formula & space group & theory & result \\
\hline
CaNi2Si3 & P4mm & r²SCAN & conventional cell volume (18 atoms) 267.1 Å³; volume per atom 14.84 Å³ \\
rhombohedral In$_{3}$Ga$_{4}$N$_{2}$As$_{5}$ & R3m & PET-OMAD-S (machine-learned potential) & unit cell volume (hexagonal axes, Z = 3) 895.6 Å³; volume per atom 21.32 Å³ \\
monoclinic Li$_{2}$ZrO$_{3}$ & C2/c & SevenNet-0 (machine-learned potential) & unit cell volume (24 atoms) 251.4 Å³ \\
tetragonal YGaGe$_{2}$ & P4/mmm & MACE-MPA-0 (machine-learned potential) & cell volume V (Z = 1) 80.54 Å³; volume per atom 20.14 Å³ \\